Comparing methods with experiment: density

Pu (Fddd)
- lab: 17.14 g/cm³ (γ, face-centered orthorhombic)
- lab: 17.19 g/cm³ (γ, orthorhombic, phase stable 475-590 K)
- calculated, r2SCAN: 23.45 g/cm³

MgB7 (Imma)
- lab: 2.59 g/cm³ (MgAlB14 type, powder)
- calculated, PBEsol: 2.66 g/cm³
- calculated, r²SCAN+rVV10: 2.64 g/cm³
- calculated, HSE06: 2.66 g/cm³

KBrO3 (R3m)
- lab: 3270 kg/m³, or 3.27 g/cm³ (291 K)
- lab: 3.25 g/cm³
- calculated, r2SCAN: 3.28 g/cm³
- calculated, HSE06: 3.1 g/cm³
- calculated, PBEsol: 3.331 g/cm³

D88 Zr5Si3
- lab: 5.9 g/cm³
- lab: 5.99 g/cm³
- calculated, PBEsol: 5.98 g/cm³
- calculated, r2SCAN: 5.82 g/cm³
- calculated, PBE: 5.804 g/cm³